Simulation summary

## GaGe2Sb [I-42d, No. 122], P = 6 GPa
MACE-MPA-0 (machine-learned potential) results
lowest optical phonon at the zone centre (negative if imaginary): 30.80 cm⁻¹

## NbAuAl [P-6m2, No. 187]
MACE-MPA-0 (machine-learned potential) results
lowest optical phonon at the zone centre (negative if imaginary): 86.82 cm⁻¹

## RbScO2 [P6_3/mmc, No. 194], uniaxial strain ε = -1% along [1-100]
CAM-B3LYP results
lowest optical phonon at the zone centre (negative if imaginary): 68.22 cm⁻¹

## CaWSe4 [I4_1/a, No. 88]
r2SCAN results
lowest optical phonon at the zone centre (negative if imaginary): 23.06 cm⁻¹